When BaMn2Sb2 (space group I4/mmm) is calculated with r2SCAN+rVV10, the nearest neighbours (Mn–Sb) is 2.74 Å and the nearest neighbours (Ba–Sb) is 3.66 Å.

We ran DFT (PBEsol) on BaSrAg (space group I4mm) (remark: without LO-TO splitting) and found that its highest zone-center phonon is 106 cm-1.

When Hf2ZrInC (space group P4/mmm) is calculated with r2SCAN meta-GGA, the volume is 18.5 Å³/atom.

When K2NiF4-type Ba2SnO4 (ε_biax = +0.8% in the (001) plane) is calculated with rev-vdW-DF2, the energy relative to the unstrained cell is 1.080 meV/atom and the mean in-plane stress, positive in tension is 1.512 GPa.

When GeSiSe3 (space group C2/m) is calculated with r2SCAN+rVV10, the gap slope with pressure is -49.4 meV/GPa, the calculated gap slope with log volume is 1.02 eV, the calculated least direct gap slope with log volume is 0.76 eV and the hydrostatic bulk modulus is 20.6 GPa.

When MgV2O6 (space group Amm2) is calculated with r2SCAN meta-GGA, the shear modulus is 21.0 GPa, the Young's modulus is 57.1 GPa, the Poisson ratio is 0.36, the density is 2.77 g/cm³, the hydrostatic bulk modulus is 63.3 GPa and the universal anisotropy index is 6.3.

We ran HSEsol on the (0 1 0) surface of Sr2UCu2S5 (space group C2/m) (film 3.9 angstroms in thickness) and found that its surface electron affinity is 2.45 eV.

When Ag2HfCl6 (space group R-3) is calculated with PET-MAD-S 1.6+D3(BJ) (machine-learned potential), the bulk modulus is 21 GPa.

When La2CoAg (space group R-3m) is calculated with PET-OMat-S (machine-learned potential), the volume is 27.4 Å³/atom.

We ran PBE0 on Ti(Zr)-Ga(Zr) in monoclinic ZrO2 (space group P21/c) (remark: the host may rearrange around Ga_Zr–Ti_Zr(+1); the host may rearrange around Ga_Zr(+1); a level of Ga_Zr–Ti_Zr may be missing) and found that its binding energy (positive if they attract) (Ga_Zr(+1) + Ti_Zr(0) → Ga_Zr–Ti_Zr(+1)) is 0.33 eV.

We ran r2SCAN meta-GGA on HfCrB2 (space group Amm2) and found that its states at the Fermi level per eV per atom of its element (Hf 5d) is 0.062, its states at the Fermi level per eV per atom of its element (Cr 3d) is 0.20 and its states at the Fermi level per eV per atom of its element (B 2p) is 0.012.

We ran r2SCAN+rVV10 on fluorite-type NiSi2 (110) on a wolframite InNbO4 (110) substrate and found that its shortest distance across is 1.71 Å and its interface dipole is -0.11 eV.

When Cs2NaNiF6 (space group C2/m) is calculated with r2SCAN+U, the electron density of states mass is 5.8 m_e, the effective density of conduction states at 300 K is 3.5e+20 per cm³, the distance to the next conduction band of its spin is 0.18 eV, the distance to the conduction bottom of the other spin is 1.44 eV, the hole density of states mass is 15 m_e and the effective density of valence states at 300 K is 1.5e+21 per cm³.

We ran r2SCAN+rVV10 on In4SiS4 (space group Cc) and found that its energy above hull is 93 meV/atom, its cohesive energy is 3.61 eV/atom and its density is 4.48 g/cm³.

We ran r2SCAN+rVV10 on La5RuBi2 (space group Pnma) and found that its calculated band gap is 0.00 eV.

We ran HSE06 hybrid DFT on Rb3Ni2PaO6 (space group C2/m) and found that its calculated least direct gap is 4.80 eV and its calculated band gap with spin-orbit coupling is 4.46 eV.